TASK predicts that a sheet of Ca2In2S5 (two layers, turned 180°, S over S) has an ionization energy of 6.02 eV.
r2SCAN+D3(BJ)+SOC predicts that a 2D sheet of HgTeCl (space group P-1, triclinic) (number of layers: 3) has a surface ionization energy of 5.51 eV.
r2SCAN+U predicts that the (011) surface of MnFeB2O6 (space group P-1, triclinic) (terminated by 2 O over MnFeB2O2, from the bulk band edges) has a surface ionization energy of 7.06 eV.
HSE06 predicts that the (11-1) surface of GaInCu2Te2Se2 (space group C2, monoclinic) (terminated by Cu over Te, from the bulk band edges) has a surface ionization energy of 5.25 eV.